1. Ho2IrPt (space group P4/mmm, No. 123): DFT-r2SCAN (remark: 4f moments left out; the magnetic order is undecided) maximum magnetic moment on an individual atom 0.23 μB, μ_0M_s 0.00 T, magnitude of the spin polarization at the Fermi level 0.0 %, magnetic energy difference ΔE = E_other − EFM (lowest-energy other order) -2 meV per magnetic atom
2. Cl3MoS (space group C2/c, No. 15): DFT-PBE maximum magnetic moment on an individual atom 0.74 μB, μ_0M_s 0.00 T, magnetic energy difference ΔE = E_other − EFM (lowest-energy other order) -16 meV per magnetic atom
3. MnNi4P (space group Cmcm, No. 63): DFT-r2SCAN maximum magnetic moment on an individual atom 3.48 μB, μ_0M_s 0.83 T, magnitude of the spin polarization at the Fermi level 45 %, magnetic energy difference ΔE = E_other − EFM (lowest-energy other order) 25 meV per magnetic atom
4. BrEuF4Y (space group I4/mmm, No. 139): DFT-r2SCAN (remark: the magnetic order is undecided) maximum magnetic moment on an individual atom 6.77 μB, μ_0M_s 0.63 T, magnetic energy difference ΔE = E_other − EFM (lowest-energy other order) 0.0 meV per magnetic atom
5. Ni6Se2Sn (space group I4mm, No. 107): DFT-r2SCAN (remark: the magnetic order is undecided) maximum magnetic moment on an individual atom 0.18 μB, μ_0M_s 0.01 T, magnitude of the spin polarization at the Fermi level 22 %, magnetic energy difference ΔE = E_other − EFM (lowest-energy other order) 0.0 meV per magnetic atom
6. FeO6Se2Tl (space group R3, No. 146): DFT-PBE maximum magnetic moment on an individual atom 3.77 μB, μ_0M_s 0.00 T, magnetic energy difference ΔE = E_other − EFM (lowest-energy other order) -41 meV per magnetic atom
7. FeIr5MnZr (space group I4mm, No. 107): DFT-r2SCAN maximum magnetic moment on an individual atom 3.38 μB, μ_0M_s 0.03 T, magnitude of the spin polarization at the Fermi level 16 %, magnetic energy difference ΔE = E_other − EFM (lowest-energy other order) -142.5 meV per magnetic atom
8. CrCoB (space group Fmmm): DFT-PBE maximum magnetic moment on an individual atom 0.80 μB, μ_0M_s 0.41 T, magnitude of the spin polarization at the Fermi level 1 %, magnetic energy difference ΔE = E_other − EFM (lowest-energy other order) 18 meV per magnetic atom